Calculated properties

Task: estimate the r2SCAN result for YMn2Co2Ga2Ge2 [I4mm, No. 107] (remark: the magnetic order is undecided).
Answer: largest atomic magnetic moment 3.60 μB, saturation magnetisation μ_0M_s 0.12 T, abs((N_↑ − N_↓)/(N_↑ + N_↓)) at E_F 3 % and energy gain of the FM state over the most stable alternative spin configuration -9 meV per magnetic atom

Task: estimate the r2SCAN result for KBa2SrCrTiRu2O12 [P2_1/m, No. 11].
Answer: largest atomic magnetic moment 1.97 μB, saturation magnetisation μ_0M_s 0.00 T and energy gain of the FM state over the most stable alternative spin configuration -196 meV per magnetic atom

Task: estimate the r2SCAN result for Co5Ni [P-62m, No. 189].
Answer: largest atomic magnetic moment 1.91 μB, saturation magnetisation μ_0M_s 1.74 T, abs((N_↑ − N_↓)/(N_↑ + N_↓)) at E_F 69 % and energy gain of the FM state over the most stable alternative spin configuration 145 meV per magnetic atom

Task: estimate the r²SCAN+U result for cobalt monoxide [C2/m, No. 12].
Answer: largest atomic magnetic moment 2.58 μB, saturation magnetisation μ_0M_s 0.00 T and energy gain of the FM state over the most stable alternative spin configuration -56 meV per magnetic atom
In the lab, CoO (NaCl type) shows an ordered moment of 3.8 μB (for Co, low temperature, type 2 structure, moment 11.5 deg from [001], neutron diffraction).

Q: What does r2SCAN give for W4Fe5B6 [P4/mbm, No. 127]?
A: The largest atomic magnetic moment is 2.62 μB, the saturation magnetisation μ_0M_s is 0.60 T, the abs((N_↑ − N_↓)/(N_↑ + N_↓)) at E_F is 12 % and the energy gain of the FM state over the most stable alternative spin configuration is -28 meV per magnetic atom.

Task: estimate the r2SCAN result for KLaNiN2 [Cmce, No. 64].
Answer: largest atomic magnetic moment 1.07 μB, saturation magnetisation μ_0M_s 0.00 T and energy gain of the FM state over the most stable alternative spin configuration -33 meV per magnetic atom

Task: estimate the r2SCAN result for La2PdIrO6 [P-1, No. 2].
Answer: largest atomic magnetic moment 0.44 μB, saturation magnetisation μ_0M_s 0.00 T and energy gain of the FM state over the most stable alternative spin configuration -6 meV per magnetic atom

Task: estimate the r²SCAN+U result for FeMoO3 [R-3, No. 148].
Answer: largest atomic magnetic moment 3.90 μB, saturation magnetisation μ_0M_s 0.00 T and energy gain of the FM state over the most stable alternative spin configuration -289 meV per magnetic atom

Task: estimate the r2SCAN result for Y16Bi15CuO48 [P1] (remark: the magnetic order is undecided).
Answer: largest atomic magnetic moment 0.83 μB, saturation magnetisation μ_0M_s 0.02 T and energy gain of the FM state over the most stable alternative spin configuration 0.0 meV per magnetic atom

Task: estimate the r2SCAN result for CoMnO2(BO3) [P2_1/c, No. 14].
Answer: largest atomic magnetic moment 2.42 μB, saturation magnetisation μ_0M_s 0.00 T and energy gain of the FM state over the most stable alternative spin configuration -6 meV per magnetic atom

Q: What does r²SCAN+rVV10 give for VSe5 [Cmcm]?
A: The largest atomic magnetic moment is 1.22 μB, the saturation magnetisation μ_0M_s is 0.00 T, the abs((N_↑ − N_↓)/(N_↑ + N_↓)) at E_F is 0.00 % and the energy gain of the FM state over the most stable alternative spin configuration is -9 meV per magnetic atom.

Q: What does r²SCAN+rVV10 give for Mn3AgAsTe2 [P4/nmm]?
A: The largest atomic magnetic moment is 4.17 μB, the saturation magnetisation μ_0M_s is 0.00 T and the energy gain of the FM state over the most stable alternative spin configuration is -379 meV per magnetic atom.